Formula & Space group & Theory & Result & expt. \\
\hline
romanechite-type Mn$_{5}$Na$_{2}$O$_{10}$ & - & r2SCAN+U & density ρ 4.20 g/cm^3; energy above the lowest-energy combination of other phases 15 meV/atom & - \\
Ce$_{2}$MgNi$_{2}$ & P4/mbm, #127 & r²SCAN & density ρ 6.88 g/cm^3; energy above the lowest-energy combination of other phases 63 meV/atom; cohesive energy of the solid 4.04 eV per atom; density of states at the Fermi level 1.28 per eV per atom & - \\
CaO$_{3}$V & P2$_{1}$/c, #14 & r2SCAN+U & density ρ 4.29 g/cm^3 & CaO3V (perovskite type, Pnma): density 4.291 g/cm³ (X-ray cell volume) \\
Li$_{8}$Pb$_{5}$ & I4/mmm, #139 & GGA-PBEsol & density ρ 6.91 g/cm^3; density of states at the Fermi level 0.29 per eV per atom & - \\
F$_{6}$InTa & R-3, #148 & r²SCAN & density ρ 4.47 g/cm^3; cohesive energy of the solid 5.07 eV per atom & - \\
half-Heusler LiMgP & - & GGA-PBE & density ρ 1.90 g/cm^3; energy above the lowest-energy combination of other phases -82 meV/atom; cohesive energy of the solid 2.98 eV per atom & - \\
LaWO3 & Pnma & r²SCAN & density ρ 9.37 g/cm^3; energy above the lowest-energy combination of other phases 354 meV/atom; cohesive energy of the solid 6.68 eV per atom & - \\
ZrTa4C5 & R-3m & GGA-PBE & density ρ 12.61 g/cm^3; energy above the lowest-energy combination of other phases 2 meV/atom; cohesive energy of the solid 8.47 eV per atom; density of states at the Fermi level 0.30 per eV per atom & - \\
B$_{2}$ReTa$_{2}$ & P4/mbm, #127 & r²SCAN & density ρ 15.89 g/cm^3; energy above the lowest-energy combination of other phases -55 meV/atom; cohesive energy of the solid 7.94 eV per atom; density of states at the Fermi level 0.29 per eV per atom & - \\
CsO$_{6}$OsW & Imma, #74 & r2SCAN+U & density ρ 7.40 g/cm^3 & - \\
AsF$_{5}$Tl$_{2}$ & Fmm2, #42 & r2SCAN+rVV10 & density ρ 6.52 g/cm^3; energy above the lowest-energy combination of other phases 56 meV/atom; cohesive energy of the solid 3.56 eV per atom & - \\
AuNiSb$_{2}$ & P-3m1, #164 & r²SCAN & density ρ 10.18 g/cm^3; energy above the lowest-energy combination of other phases 12 meV/atom; cohesive energy of the solid 3.43 eV per atom; density of states at the Fermi level 0.40 per eV per atom & - \\
CrMnSe$_{3}$V & Cc, #9 & r²SCAN & density ρ 5.73 g/cm^3; cohesive energy of the solid 4.02 eV per atom & - \\
Th13Co8Au6Pb13 & R3 & r²SCAN & density ρ 12.05 g/cm^3; energy above the lowest-energy combination of other phases 22 meV/atom; cohesive energy of the solid 4.74 eV per atom & - \\
HgK$_{2}$SnTe$_{4}$ & I-42m, #121 & r2SCAN+rVV10 & density ρ 5.58 g/cm^3; energy above the lowest-energy combination of other phases -24 meV/atom; cohesive energy of the solid 2.70 eV per atom & - \\
Ba$_{3}$Ga$_{2}$N$_{4}$ & Pnna, #52 & r²SCAN & density ρ 6.15 g/cm^3; energy above the lowest-energy combination of other phases -21 meV/atom; cohesive energy of the solid 4.16 eV per atom & density 6.148 g/cm³ (orthorhombic, calculated from X-ray cell) \\